Calculated properties

r²SCAN+rVV10 gives rhombohedral Al2O3 (0001) covered by tetragonal LaCuOS (101) a work of interfacial separation of 1.66 J m-2, a d_min (film–substrate) of 1.76 Å and a potential step due to the interface dipole of -0.57 eV.

r²SCAN+rVV10 gives the Al-ended LiAlO2 (101) (γ-LiAlO2 type)/AgMg (110) interface (remark: this method failed a lab check: a work of adhesion's change between two substrates) a work of separation (WoS) of 1.75 J m-2, a Wad (capped at 2γ_metal) of 1.75 J m-2 and a wetting angle θ of 53 deg.